Simulation summary

crystal, symmetry, case, functional, remark, result, measured
C₁₂H₈N₄S₄Zn, No. 15, -, r2SCAN+rVV10, -, EFG tensor eigenvalue V_zz for Zn -3.87 ×10²¹ V/m²; asymmetry parameter of the electric field gradient at Zn 0.71; Zn quadrupolar coupling magnitude 11.4 MHz; highest Zn NQR frequency 3.16 MHz, -
RbCoUN₃, No. 11, -, DFT-r2SCAN, -, nearest-neighbour bond length d(Co–N) 1.89 Å; nearest-neighbour bond length d(U–N) 2.16 Å; nearest-neighbour bond length d(Rb–N) 3.07 Å, -
Sr₂RhO₄, No. 139, -, DFT-r2SCAN, -, mean Bader atomic volume of strontium 16.3 Å³; mean Bader atomic volume of rhodium 10.2 Å³; mean Bader atomic volume of oxygen 13.2 Å³, -
monoclinic CuNbO₃ (110) grown on tetragonal LuVO₄ (100), -, -, r2SCAN+rVV10 with HSE06 band edges, -, valence band offset ΔE_v (positive if lower in LuVO₄) 2.36 eV; conduction band offset ΔE_c (positive if lower in LuVO₄) 0.180 eV, -
1T-PtS2, P-3m1, -3% biaxial strain in the (10-10) plane, DFT (LDA), -, calculated minimum direct band gap 0.716 eV, -
amorphous Sn₁₅Ge₁₄Te₇₁, -, -, r2SCAN+rVV10, a learned potential made the glass, harmonic phonon specific heat at 500 K 0.208 J g⁻¹ K⁻¹; harmonic phonon specific heat at 600 K 0.209 J g⁻¹ K⁻¹, -
Zn₄Si₂O₇(OH)₂·H₂O, No. 44, -, DFT-r2SCAN, -, nearest-neighbour bond length d(H–O) 0.97 Å; nearest-neighbour bond length d(Si–O) 1.62 Å; nearest-neighbour bond length d(Zn–O) 1.94 Å, -
YFe₅CoNi₃Si₄, No. 46, "double counting: fixed, bands: pbesol, kelvin: 600", PBEsol+DMFT at 600 K with a fixed double counting, -, magnetic-ion contribution to the states at the poorer edge of the DMFT gap (0 if there is no gap or a wide band sets it) 0.00 %, -
AgCd₂InSe₄, No. 121, p-type carriers, r2SCAN + SOC, "The undoped crystal's own electrons and holes change the coefficient by 10 μV/K or more up to 10¹⁹ per cm³ at 900 K, and the second set's often at heavier doping and lower temperature too. Those values hang on the gap, and on giving electrons and holes the same relaxation time. r2SCAN usually makes a gap too narrow. HSE06 gives these bands a gap of 1.13 eV", maximum S²σ/τ at 300 K 7.9 ×10¹⁰ W/(m K² s); maximum S²σ/τ at 600 K 28 ×10¹⁰ W/(m K² s); maximum S²σ/τ at 900 K 46 ×10¹⁰ W/(m K² s), -
CuAl2-type Fe₂B, -, -, PBE0, -, total magnetic moment per atom 1.67 Bohr magnetons per atom, saturation moment per atom = 1.27 μB (extrapolated to 0 K)
Ba₂Ti₃O₈, No. 12, "(110)-oriented surface, top layer O, then O and BaTi", DFT-r2SCAN, -, surface energy σ 0.54 J/m^2, -
Ag₂CuZnF₆, No. 14, -, DFT-HSE06, -, size of the largest magnetic moment inside any copper atomic sphere 0.83 μ_B, -
Mn₃IrSi, No. 198, -, DFT-r2SCAN, -, Mn-3d N(E_F) per eV per Mn atom 0.43; Ir-5d N(E_F) per eV per Ir atom 0.22; Si-3p N(E_F) per eV per Si atom 0.16, -
Ti₄Ru₂NiAl₉, No. 99, -, DFT-HSE06, -, formation energy from the elements -0.48 eV per atom, -
Mg₈IrAg₂, No. 71, -, DFT-r2SCAN, -, interband imaginary permittivity ε″ at 3 eV 9.7; interband imaginary permittivity ε″ at 5 eV 2.9, -
Pt₃Ga, -, "thin (101)-oriented layer, approximately 9 Å thick, with Ni on the outermost Pt sites", DFT-PBEsol, -, DOS within ~0.2 eV of E_F 0.941 states/eV per atom; spin polarization near the Fermi level -20.50 %; largest single-site spin moment (m_max) 0.455 μ_B, -
BaSn3S4, Pm, -, r2SCAN+rVV10, -, energy above the convex hull 43 meV atom⁻¹; cohesive energy of the solid 4.11 eV per atom; density 4.89 g/cm3; formation energy E_f calculated with spin–orbit coupling (SOC) -0.984 eV per atom, -
Hf₆GaP₂, No. 189, -, DFT-r2SCAN, -, DOS at E_F with SOC 0.23 per eV per atom, -
In₂Ge, No. 225, -, SCAN, doubtful, DOS within ~0.2 eV of E_F 0.223 states/eV per atom, -
Pd₃Ga₇, No. 229, -, DFT-r2SCAN, -, elastic tensor component C11 187 GPa; elastic tensor component C12 68.8 GPa; elastic tensor component C44 40.3 GPa, -
La₃Sc₄Ga₄, No. 71, -, DFT-r2SCAN, -, elastic tensor component C44 14.1 GPa; elastic tensor component C55 37.4 GPa; elastic tensor component C66 49.6 GPa, -
ScRu₄Ga₃, No. 47, -, DFT-r2SCAN, -, "normalized volume derivative of the magnetic moment, (V/M)(dM/dV) 3.54; bulk modulus of elasticity 198 GPa", -
C54 TiGe2, Fddd, "+1% biaxial strain in the (001) plane, other dimensions held", DFT-HSE06, -, lowest q = 0 optical phonon frequency ν_opt (minus sign if imaginary) 90.62 1/cm, -
ordered LaGa₁.₅Al₀.₅, No. 69, -, DFT-r2SCAN, -, interband imaginary permittivity ε″ at 3 eV 14; interband imaginary permittivity ε″ at 5 eV 9.0, -